Simulation summary

Compound	Space group	Method	Result
MgLaRhGe2	I-4m2, no. 119	r2SCAN+SOC	unit cell volume (10 atoms) 197.9 Å³
LiTiNbO5	Pnma	DFT (r2SCAN)	unit-cell volume 375.4 Å³; number of atoms in the cell 32; volume per atom 11.73 Å³
LaRhAl2	Cmcm	r2SCAN+SOC	conventional cell volume 331.0 Å³; number of atoms in the cell 16
V7(BO3)8	P1	r2SCAN+U	volume of the unit cell (Z = 1) 358.0 Å³
Sb8Se3Te	P3m1	PBE+D3(BJ)	volume of the conventional unit cell 336.8 Å³; number of formula units Z 1
ScSiBO5	C2/c, no. 15	DFT (r2SCAN)	unit cell volume (32 atoms) 269.8 Å³
Hg3ZnTe4	Amm2, no. 38	hybrid DFT (HSE06)	unit cell volume 537.1 Å³; number of formula units Z 2; volume per atom 33.57 Å³
Sc2Si5Sb3	P21/m, no. 11	r2SCAN+rVV10	unit cell volume (Z = 8) 1898 Å³; volume per atom 23.73 Å³
PbZn3TeSSe2	Cm, no. 8	hybrid DFT (HSE06)	cell volume 419.3 Å³; number of atoms in the cell 16; volume per atom 26.21 Å³
anticotunnite Li2O	-	DFT (PBEsol)	conventional cell volume 91.43 Å³; number of formula units Z 4; volume per atom 7.619 Å³
Ba4AsP	P4/mmm	r2SCAN+D3(BJ)	cell volume 229.5 Å³; number of atoms in the cell 6
ScAuAl	P-62m, no. 189	DFT (r2SCAN)	conventional cell volume (Z = 3) 165.4 Å³; volume per atom 18.38 Å³
Pb6CdSnS8	P2/m, no. 10	SevenNet-0 (machine-learned potential)	cell volume (Z = 1) 416.6 Å³
CdHg5S6	Pm, no. 6	PBE+D3(BJ)	volume of the conventional unit cell (Z = 1) 312.3 Å³; volume per atom 26.03 Å³
RuSn4P4	P1, no. 1	hybrid DFT (HSE06)	cell volume V 196.6 Å³; number of atoms in the cell 9; volume per atom 21.85 Å³
U2Mo	I4/mmm	hybrid DFT (HSE06)	volume of the conventional unit cell (6 atoms) 110.0 Å³; volume per atom 18.33 Å³